Simulation summary

## VFeIr6 [P4/mmm]
r²SCAN results
average atomic basin volume of vanadium from Bader analysis: 8.3 Å³
average atomic basin volume of iron from Bader analysis: 9.2 Å³
average atomic basin volume of iridium from Bader analysis: 15.5 Å³

## AgCuAl2Te4 [I-4]
r2SCAN+rVV10 results
atomic volume: 28.6 A^3/atom

## Pd3In2Se2 [R-3m]
r²SCAN results
C11: 101 GPa
C12: 61.5 GPa
C13: 55.2 GPa
C33: 130 GPa
C44: 27.0 GPa
C14: -10.5 GPa

## Zr3Ni2RhZn3 [P-62m]
r²SCAN results
Ni quadrupolar coupling constant C_Q (absolute value): 26.1 MHz
highest pure quadrupole resonance frequency of nickel: 13.0 MHz
electric field gradient (EFG) V_zz at rhodium nuclei: 5.45 ×10²¹ V/m²
(V_xx − V_yy)/V_zz at the Rh site: 0.00
electric field gradient (EFG) V_zz at zinc nuclei: 2.97 ×10²¹ V/m²
(V_xx − V_yy)/V_zz at the Zn site: 0.01